DFT results

Calculations on ScPt3(100) [Pm-3m] grown on NaCl(100) [Fm-3m], lattice match 2 with r2SCAN+rVV10 (remark: this method failed a lab check: work of separation) yield an ideal work of separation of 0.556 J m⁻².
With r2SCAN meta-GGA, we obtain for tetragonal Ba2 Bi2 O5 in P4/mmm a 11 component of the elastic stiffness tensor in Voigt notation of 207 GPa, a 12 component of the elastic stiffness tensor in Voigt notation of 56.8 GPa, a 13 component of the elastic stiffness tensor in Voigt notation of 30.8 GPa, a 33 component of the elastic stiffness tensor in Voigt notation of 140 GPa, a 44 component of the elastic stiffness tensor in Voigt notation of 11.4 GPa and a 66 component of the elastic stiffness tensor in Voigt notation of 56.2 GPa.
Calculations on rhombohedral perovskite PrNiO3 with r2SCAN+U yield a minimum nickel–oxygen bond distance d_min of 1.94 Å and a minimum praseodymium–oxygen bond distance d_min of 2.41 Å.
With r2SCAN0, we obtain for rock-salt NiO (at the r2SCAN+U geometry) a calculated band-gap energy of 5.76 eV. In the lab, it shows a band gap of 3.7 eV (rock salt).